Computed values

PET-OMat-S (machine-learned potential) predicts that tetragonal CdHg₄Te₅ (I4̄m2, no. 119) has a cell volume of 738.6 Å³ and a number of formula units Z of 2. rVV10 predicts that triclinic HfTiZr₂Se₂Te₆ (P1, no. 1) has a conventional cell volume (12 atoms) of 352.1 Å³. PET-OMat-S (machine-learned potential) predicts that monoclinic AgAuB₄C₄ (P2/m, no. 10) has a unit-cell volume (Z = 1) of 118.7 Å³. r2SCAN+U gives triclinic Li₂WSi₂O₇ (P1̄, no. 2) a unit cell volume (24 atoms) of 264.5 Å³. hybrid DFT (HSE06) predicts that monoclinic Sr₂NbMoO₆ (P2₁/c, no. 14) has a unit-cell volume (Z = 2) of 258.0 Å³ and a volume per atom of 12.90 Å³. MACE-MPA-0 (machine-learned potential) gives orthorhombic HfSb₂ (Pnnm, no. 58) a volume of the conventional unit cell of 575.5 Å³, a number of atoms in the cell of 24 and a volume per atom of 23.98 Å³. PET-OMat-S (machine-learned potential) gives orthorhombic VCrAs₂ (Pmc2₁, no. 26) a unit cell volume (8 atoms) of 123.0 Å³. PET-MAD-S 1.6 (machine-learned potential) gives hexagonal Ti₂Sn (P6₃/mmc, no. 194) a conventional cell volume of 108.9 Å³ and a number of atoms in the cell of 6. DFT (PBEsol) predicts that Nb₂SC MAX phase has a unit cell volume of 106.8 Å³, a number of formula units Z of 2 and a volume per atom of 13.35 Å³. DFT (PBEsol) predicts that SrCa3MgZn3 (Fmmm) has a unit cell volume of 1669 Å³, a number of formula units Z of 8 and a volume per atom of 26.09 Å³. DFT (PBEsol) predicts that GaSc4N5 (I4/m) has a volume of the conventional unit cell of 217.2 Å³, a number of atoms in the cell of 20 and a volume per atom of 10.86 Å³. DFT (r2SCAN) gives Ir(NO2)3 (R-3) a unit cell volume (hexagonal axes, 60 atoms) of 685.2 Å³. DFT (r2SCAN) gives tetragonal Sc₂Rh₅ZnB₂ (P4/mbm, no. 127) a volume of the unit cell (Z = 2) of 261.4 Å³. DFT (r2SCAN) predicts that BaEuF4 (R-3m) has a unit cell volume (hexagonal axes, Z = 3) of 324.4 Å³. DFT (PBE) gives B1 BaS a cell volume V (8 atoms) of 268.0 Å³. DFT (r2SCAN) predicts that rhombohedral Hf₂B (R3m, no. 160) has a volume of the unit cell (hexagonal axes) of 292.8 Å³ and a number of formula units Z of 6. DFT (PBEsol) gives Ca2AlTaO6 (Fm-3m) a unit cell volume (40 atoms) of 450.3 Å³ and a volume per atom of 11.26 Å³. DFT (PBEsol) predicts that trigonal Hf₃ZrC₂Te₂ (P3m1, no. 156) has a cell volume V of 137.7 Å³ and a number of atoms in the cell of 8. DFT (r2SCAN) gives TaNb2VN4 (Pmm2) a cell volume V of 82.58 Å³, a number of atoms in the cell of 8 and a volume per atom of 10.32 Å³. DFT (PBE) predicts that tetragonal KAg₂PS₄ (I4̄2m, no. 121) has a unit cell volume (Z = 2) of 374.6 Å³. DFT (r2SCAN) predicts that monoclinic Sc₃Al₅Ir₄Co₂Ni₂ (Pm, no. 6) has a unit cell volume (16 atoms) of 224.0 Å³. MACE-MPA-0 (machine-learned potential) gives orthorhombic BaRhGe₃ (Fmm2, no. 42) a cell volume (Z = 4) of 438.2 Å³. BEEF-vdW predicts that Heusler GdPd₂In has a conventional cell volume of 329.4 Å³ and a number of formula units Z of 4. DFT (PBEsol) gives trigonal HfTa₂SiC₄ (P3m1, no. 156) a cell volume of 107.4 Å³, a number of formula units Z of 1 and a volume per atom of 13.42 Å³.